- SnSeS in P2/m: rVV10 conventional cell volume 152.1 Å³, number of atoms in the cell 6, volume per atom 25.34 Å³
- VWAs2 in Pmc2_1: DFT-PBEsol unit-cell volume 122.6 Å³, number of atoms in the cell 8, volume per atom 15.33 Å³